beta-NiB$_4$O$_7$ by r²SCAN+U => magnetic moment per atom 0.00 μB per atom